Computed values

Compound  Space group  Theory  Raman scattering efficiency of the most intense mode [×10⁻⁹ per cm per sr]  Total Raman scattering efficiency [×10⁻⁹ per cm per sr]  Average electronic permittivity εel
cubic SrSnO3  Pm-3m  r2SCAN meta-GGA  0  0  3.87